| formula | functional | remark | Schottky barrier to the conduction band [eV] | Schottky barrier to the valence band [eV] |
|---|---|---|---|---|
| IrO2(101) on top of SrAgP(10-12) | r2SCAN+rVV10 with HSE06 band edges | this method failed a lab check: a barrier's change between two metals on one substrate | 1.19 | -0.24 |